Calculated properties

1. PbCu2Pd4O8 (space group No. 139): r²SCAN theoretical density 6.93 g cm⁻³, cohesive energy 4.07 eV per atom
2. Cs3PtF (space group R-3c): r²SCAN theoretical density 5.69 g cm⁻³, energy relative to competing phases 40 meV atom⁻¹, cohesive energy 2.91 eV per atom
3. Ca3PdBr4 (space group No. 164): r²SCAN+rVV10 theoretical density 3.76 g cm⁻³, energy relative to competing phases 96 meV atom⁻¹, cohesive energy 3.91 eV per atom
4. tsumoite (bismuth monotelluride): r²SCAN theoretical density 7.70 g cm⁻³, energy relative to competing phases 3 meV atom⁻¹, cohesive energy 2.50 eV per atom, electronic DOS g(EF) 0.02 per eV per atom; vs experiment: density = 8.23 g/cm³ (tsumoite, calculated from X-ray cell)